First-principles data

With r²SCAN, we obtain for orthorhombic Mn2Pd5Zn (space group No. 55) a unit-cell volume of 234.2 Å³, a number of atoms in the cell of 16 and a volume per atom of 14.64 Å³.
Calculations on tetragonal RbNaAu4P2 (space group No. 82) with LDA yield a unit-cell volume of 450.5 Å³, a number of formula units Z of 2 and a volume per atom of 28.16 Å³.
Calculations on cubic lithium orthoarsenate (space group No. 218) with r²SCAN yield a unit-cell volume (16 atoms) of 163.3 Å³ and a volume per atom of 10.21 Å³.
Calculations on rhombohedral ZrTaC2 (space group No. 166) with GGA-PBEsol yield a unit-cell volume (hexagonal axes, 12 atoms) of 140.8 Å³ and a volume per atom of 11.74 Å³.
With GGA-PBEsol, we obtain for trigonal Al2BP3 (space group No. 156) a unit-cell volume of 104.9 Å³ and a number of formula units Z of 1.
Calculations on rhombohedral PbSi4CGe4 (space group No. 160) with rev-vdW-DF2 yield a unit-cell volume (hexagonal axes, 30 atoms) of 626.4 Å³ and a volume per atom of 20.88 Å³.
With MACE-MPA-0 (machine-learned potential), we obtain for orthorhombic VMoN2 (space group No. 25) a unit-cell volume of 37.54 Å³ and a number of atoms in the cell of 4.
Calculations on CsRbPb2Cl6 (space group Pmn21) with r²SCAN yield a unit-cell volume of 651.1 Å³, a number of formula units Z of 2 and a volume per atom of 32.56 Å³.
Calculations on monoclinic Cs2RbKCl2F2 (space group No. 10) with GGA-PBEsol yield a unit-cell volume of 252.9 Å³ and a number of atoms in the cell of 8.
With revPBE, we obtain for rhombohedral TiSi3O8 (space group No. 160) a unit-cell volume (hexagonal axes, 36 atoms) of 696.3 Å³.
With AM05, we obtain for Nb3B2 (space group P4/mbm) a unit-cell volume of 125.2 Å³ and a number of formula units Z of 2.
Calculations on wurtzite AlSb (space group P63mc) with LDA yield a unit-cell volume (4 atoms) of 113.3 Å³ and a volume per atom of 28.33 Å³.